| compound | symmetry | method | ρλ along the worst axis [×10⁻¹⁶ Ω m²] | spin polarisation of the current [%] |
|---|---|---|---|---|
| Cu$_2$FeO$_4$ | I4$_1$/amd | r2SCAN+U | 647 | -100 |